Calculated properties

r2SCAN with HSE06 band edges run on BaSbO(BO₃) in Pnma, substitutional Be on the B site (BeB), defect formation energy minimized over growth conditions finished: formation energy with the Fermi level at midgap = 0.84 eV
r2SCAN+rVV10 run on RbKBeBr₄ in P2₁/m finished: energy above hull (E_hull) = 0.0 meV/atom, energy of cohesion = 3.34 eV atom⁻¹, ρ_calc = 3.52 g/cm3
DFT-r2SCAN run on RuAgZn₂ in P4/mmm finished: average imaginary part of the interband relative permittivity (800–2500 nm) = 16
PBEsol+D3 run on InAl2P3 in Imm2, +2.4% biaxial strain in the (001) plane, other dimensions held finished: calculated bandgap energy = 1.46 eV
r2SCAN shifted to the HSE06 gap run on K₂(ClF₄)(HF₂) in P1̄ finished: n(0) = 1.54, ε_inf = 2.38, n(589 nm) = 1.56, static electronic birefringence = 0.271, 589 nm birefringence = 0.294, reciprocal dispersive power = 38
DFT-PBEsol run on KGeP in R3m finished: lowest zone-centre optic mode frequency (negative when imaginary) = 96.64 cm^-1
DFT-r2SCAN run on Cs₃NaZn₂H₈ in P3̄m1 finished: energy above hull (E_hull) = 6 meV/atom, energy of cohesion = 2.08 eV atom⁻¹, ρ_calc = 3.48 g/cm3
DFT-HSE06 run on RhAlCu6 in P4/mmm (remark: doubtful) finished: mean density of states in a window of roughly ±0.2 eV centred on EF = 0.203 states/eV per atom
DFT-r2SCAN run on Sr₂IrPtAl₄ in Amm2 finished: C44 = 23.9 GPa, C55 = 30.2 GPa, C66 = 69.1 GPa
DFT-r2SCAN run on rutile GeO2 in P42/mnm finished: K0 = 252 GPa [experimental value: bulk modulus = 257.6 GPa (rutile, ultrasonics)]
DFT-r2SCAN run on BaCa₂MgIn₄ in R3̄m finished: principal EFG component Vzz at the Ba site = -6.06 ×10²¹ V/m², ηQ(Ba) = 0.00, Ba quadrupolar coupling constant CQ (absolute value) = 34.6 MHz, highest NQR transition frequency for Ba = 17.3 MHz, principal EFG component Vzz at the Ca site = 1.24 ×10²¹ V/m², ηQ(Ca) = 0.00
DFT-r2SCAN run on La₂ZnSi in Fm3̄m finished: reflectance at 450 nm = 62 %, reflectance at 550 nm = 54 %, reflectance at 633 nm = 51 %, reflectance at 650 nm = 52 %